| crystal | symmetry | case | theory | remark | work function [eV] |
|---|---|---|---|---|---|
| orthorhombic Cu2O3 (dicopper trioxide) | Fdd2 | (110) face, slab thickness = 3.7 Å | DFT-LDA | - | 6.8 |
| hexagonal V3GaC2 (10-11) surface | P6_3/mmc | terminated by Ga (out of GaC), with V, V, C (out of GaC), V, C, GaC and V beneath | r²SCAN | - | 4.3 |
| YCo3 | Cmcm | (110) surface | r²SCAN | - | 3.2 |
| ScCo2 | Fd-3m | (100) surface, ending in 2 Co over Sc | r²SCAN | - | 4.1 |
| TaNb5C4 | C2/m | (11-2) surface | r2SCAN+rVV10 | - | 4.0 |
| orthorhombic HfNiGe (101) surface | Pnma | Ge-terminated, with Hf beneath | r²SCAN | - | 3.9 |
| orthorhombic Ni3B (trinickel boride) | Pnma | (031) face, NSP calculation | r2SCAN+rVV10 | - | 5.2 |
| InSb2Se | - | two-dimensional structure, bilayer, parallel stacking, Sb over In | DFT-LDA | doubtful | 5.4 |
| orthorhombic MoRe2B (010) surface | Cmcm | - | r²SCAN | - | 5.0 |
| Ir2Rh | P-3m1 | (0001) surface, 6.6 Å film | TM | - | 5.4 |
| monoclinic Sc3Pd7 (100) surface | C2/m | slab thickness = 14.1 Å | GGA-PBEsol | - | 3.7 |
| tetragonal HfTiN2 (001) surface | I4_1/amd | slab thickness = 8.7 Å | DFT-LDA | - | 2.5 |
| pyrochlore Ca2Ir2O7 (100) surface | - | terminated by 3 O (out of 5 O), with O beneath | r²SCAN | - | 6.2 |
| orthorhombic Bi3IrO7 (110) surface | Cmcm | terminated by a half-occupied layer of O, with 2 O and Bi beneath | r²SCAN | - | 5.2 |
| trigonal GdAl2Si2 (0001) surface | P-3m1 | Al-terminated, with Si beneath | r²SCAN | - | 4.2 |
| tetragonal Th2Cu2Sn (301) surface | P4/mbm | - | r²SCAN | - | 3.3 |